Computed values

Calculations on tetragonal TaRbN2 (space group I-42d) with DFT-PBE yield a net moment of 0.00 μB/formula unit. With DFT-r2SCAN, we obtain for tetragonal NiCo5Ru2 (space group I4/mmm) (remark: another spin order may be lower) a net magnetic moment per formula unit of 12.41 μB. Calculations on Mo2VSe5Te (space group Cm) with BEEF-vdW (remark: another spin order may be lower) yield a magnetic moment of 0.73 μB/formula unit. Calculations on cubic Ti2Th2O7 (space group Fd-3m) with r2SCAN+U yield a net magnetic moment of 0.00 μB/formula unit. With DFT-r2SCAN, we obtain for Rb2Ag3In (space group Pmma) a net magnetic moment of 0.00 μB/formula unit. Calculations on rhombohedral IrTiO3 (space group R3c) with DFT (LDA) yield a magnetic moment per formula unit of 0.17 μB. Calculations on trigonal PtVSSe3 (space group P3m1) with DFT-HSE06 (remark: doubtful: the run may have ended in a false, metastable or unconverged electronic or spin state; another spin order may be lower) yield a total magnetic moment of 1.07 μB per formula unit. Calculations on triclinic Sc4La4PS10Cl (space group P1) with DFT-r2SCAN yield a total spin moment per formula unit of 0.00 μB. Calculations on trigonal LaLi3P2 (space group P-3m1) with DFT-r2SCAN yield a magnetic moment per formula unit of 0.00 μB. With HSE12s, we obtain for rhombohedral NiCoLa2O6 (space group R-3) a total magnetic moment of 3.0 μB/formula unit. Calculations on triclinic Au7Pd4Y (space group P-1) with DFT-r2SCAN yield a magnetic moment of 0.00 μB per formula unit. With r2SCAN+U, we obtain for CoPdZrO6 (space group P-31m) a total magnetic moment of 0.00 μB/formula unit. With DFT-r2SCAN, we obtain for orthorhombic TlAg2Ra (space group Pmma) a net moment of 0.00 μB/formula unit. Calculations on monoclinic WO2 (space group P2_1/c) with r2SCAN+U (remark: the magnetic order is undecided) yield a net magnetic moment of 0.00 μB/formula unit. Calculations on PbSnS2 (space group P21/m) with r2SCAN+rVV10 yield a magnetic moment of 0.00 μB/formula unit. With vdW-DF3-opt2, we obtain for monoclinic GaTe (space group C2/m) a total spin moment of 0.00 μB per formula unit.